| Compound | Space group | Functional | Result |
|---|---|---|---|
| PH₃S | P1̄ | r²SCAN+rVV10 | volume of the conventional unit cell 144.8 Å³; number of atoms in the cell 10 |
| MgTl2HfTe4 | P42/mcm | TM | volume of the conventional unit cell (16 atoms) 487.1 Å³ |
| magnesium sulfide (MgS) | P3m1 | PBEsol+D3(BJ) | volume of the conventional unit cell (Z = 8) 359.0 Å³; volume per atom 22.44 Å³ |
| PbSbO₂I | I4mm | revTPSS | volume of the conventional unit cell 210.4 Å³; number of atoms in the cell 10 |
| TiTaRuAl5 | P4/mmm | SevenNet-l3i5 (machine-learned potential) | volume of the conventional unit cell 123.5 Å³; number of formula units Z 1 |
| LaYTaNbO₈ | P2 | GGA-PBE | volume of the conventional unit cell (12 atoms) 159.4 Å³ |
| Ta₂W₆CoAl | Pmma | r²SCAN | volume of the conventional unit cell 312.2 Å³; number of atoms in the cell 20; volume per atom 15.61 Å³ |
| Ti₅Cu₃ | P4/mmm | r²SCAN | volume of the conventional unit cell (Z = 1) 119.6 Å³; volume per atom 14.95 Å³ |
| Pb₃HfTi₂O₉ | P3̄m1 | GGA-PBE | volume of the conventional unit cell (Z = 1) 198.1 Å³ |
| BaAuSn₄ | Cmcm | r²SCAN | volume of the conventional unit cell 693.8 Å³; number of formula units Z 4 |
| BaMgAg | P4/nmm | HSE | volume of the conventional unit cell 197.3 Å³; number of atoms in the cell 6 |
| Ba₃Mn₂Ni₄As₆ | I4/mmm | r²SCAN | volume of the conventional unit cell 634.8 Å³; number of atoms in the cell 30; volume per atom 21.16 Å³ |